DFT results

DFT-r2SCAN gives Ni3Rh3Zn (R-3) a density of states at the Fermi level of 0.87 per eV per atom. DFT-r2SCAN predicts that tetragonal Mn3GeC (I4/mcm, no. 140) has a density of states at the Fermi level of 0.31 per eV per atom. DFT-r2SCAN gives orthorhombic PtNa3H4 (Cmcm, no. 63) a density of states at the Fermi level of 0.10 per eV per atom. DFT-r2SCAN gives tetragonal InAu2Ba3 (P4/mmm, no. 123) a density of states at the Fermi level of 0.76 per eV per atom. DFT-r2SCAN gives rhombohedral U3AlCs2O12 (R-3m, no. 166) a density of states at the Fermi level of 0.43 per eV per atom. DFT-r2SCAN gives orthorhombic InAg5Mg6 (Immm, no. 71) a density of states at the Fermi level of 0.25 per eV per atom. DFT-r2SCAN gives tetragonal Fe4YGe6 (I-42m, no. 121) a density of states at the Fermi level of 0.093 per eV per atom. DFT-r2SCAN gives rhombohedral Cu2Ni7Ca3 (R-3m, no. 166) a density of states at the Fermi level of 0.70 per eV per atom. DFT-r2SCAN predicts that LiPuIr (P4/nmm) has a density of states at the Fermi level of 0.82 per eV per atom. DFT-r2SCAN gives Pd2PtZn (P4/mmm) a density of states at the Fermi level of 0.50 per eV per atom. DFT-r2SCAN predicts that tetragonal GaZn3Pt4La2 (P-4m2, no. 115) has a density of states at the Fermi level of 0.46 per eV per atom. DFT-r2SCAN predicts that orthorhombic NiNb2S4 (Pnnm, no. 58) has a density of states at the Fermi level of 0.035 per eV per atom. DFT-r2SCAN predicts that Pd6As (P4/mmm) has a density of states at the Fermi level of 0.57 per eV per atom. DFT-r2SCAN gives orthorhombic Pt4Zr3Si4 (Immm, no. 71) a density of states at the Fermi level of 0.19 per eV per atom. DFT-r2SCAN gives monoclinic Cu5PtPd6 (P2/m, no. 10) a density of states at the Fermi level of 0.66 per eV per atom. DFT-r2SCAN predicts that Eu2RhH7 (C2/c) has a density of states at the Fermi level of 0.11 per eV per atom.